Computed values

DFT-PBEsol gives NiSr₂H₄ in I4/mmm a conventional cell volume of 192.9 Å³ and a number of formula units Z of 2.

r²SCAN+U predicts that MoSnLiF₆ in P3̄1c has a volume of the conventional unit cell of 256.7 Å³ and a number of atoms in the cell of 18.

DFT-PBE gives ZrSi₅N₈ in R3̄m a unit-cell volume (hexagonal axes, Z = 3) of 396.9 Å³ and a volume per atom of 9.451 Å³.

HSE03 gives BeMgSi₂As₃P in P1 a unit-cell volume of 163.7 Å³ and a number of atoms in the cell of 8.

DFT-PBEsol predicts that Mg₂CaBaSr₂P₂As₂ in Cm has a cell volume (20 atoms) of 544.8 Å³.

DFT-r2SCAN predicts that Fe₂ScSiC in Cmcm has a unit cell volume (Z = 4) of 248.2 Å³.

PBE0 gives CsSbF₆ in F4̄3m a volume of the conventional unit cell (Z = 4) of 842.9 Å³.

PET-OMat-S (machine-learned potential) gives Cu₄SiGeSe₆ in Cm a volume of the conventional unit cell of 524.0 Å³ and a number of formula units Z of 2.

PET-OMAD-S (machine-learned potential) predicts that IrPtSi₂ in Pmn2₁ has a unit cell volume of 115.5 Å³ and a number of atoms in the cell of 8.

DFT-PBEsol predicts that Sn₂RbAsBr₂ in P6̄m2 has a unit cell volume of 186.2 Å³ and a number of atoms in the cell of 6.

PET-OMat-S (machine-learned potential) predicts that TiSi in Cmmm has a unit-cell volume of 58.46 Å³ and a number of atoms in the cell of 4.

DFT-PBE predicts that α-NaOH has a conventional cell volume (12 atoms) of 134.8 Å³.

DFT-HSE06 gives Pb3Dy14S24 in C2 a volume of the unit cell of 1771 Å³, a number of formula units Z of 2 and a volume per atom of 21.60 Å³.

r²SCAN+rVV10 predicts that Hf2OSeS2 in Pmm2 has a unit cell volume of 124.3 Å³ and a number of atoms in the cell of 6.

DFT-PBE predicts that Cs3RbCl2Br2 in I4/mmm has a unit cell volume of 731.4 Å³, a number of formula units Z of 2 and a volume per atom of 45.71 Å³.

r²SCAN+rVV10 gives La₅Si₂Bi₂ in Cmce a unit cell volume (36 atoms) of 1113 Å³.

r²SCAN+rVV10 predicts that CdZnC₂N₄ in P4̄m2 has a unit cell volume of 115.2 Å³ and a number of formula units Z of 1.

DFT-PBEsol gives Sc4InAl in P-6m2 a cell volume V (6 atoms) of 129.0 Å³ and a volume per atom of 21.51 Å³.

DFT-PBEsol predicts that SnSiO₄ in Imm2 has a cell volume V of 504.4 Å³ and a number of formula units Z of 4.

PET-OMat-S (machine-learned potential) predicts that In₄PAsSb₂ in C2 has a volume of the conventional unit cell (32 atoms) of 1027 Å³.

MEAM (force field) predicts that Ni₂CoMn in Pmmm has a unit-cell volume of 45.27 Å³, a number of atoms in the cell of 4 and a volume per atom of 11.32 Å³.

DFT-r2SCAN gives Ra3Si6O12N2 in P-3 a unit cell volume (Z = 1) of 331.4 Å³.

Tersoff (force field) gives ordered Si₀.₇₅Ge₀.₂₅ in P3m1 a cell volume V of 82.57 Å³ and a number of atoms in the cell of 4.

rev-vdW-DF2 predicts that PtCr₂Se₂Te₄ in P3m1 has a unit cell volume (9 atoms) of 213.8 Å³ and a volume per atom of 23.76 Å³.